Simulation summary

When Ni3P (No. 82) is calculated with B3LYP, the spin moment of Ni is 0.00 μB.